r2SCAN gives pre-perovskite O3PbTi (001) (I4/m) (a half-occupied layer of O3PbTi termination above O3PbTi, from the bulk band edges) a surface ionisation energy of 5.96 eV. Measurements on O3PbTi (P4mm) find a surface ionisation energy of 6.9 eV (valence band maximum relative to vacuum).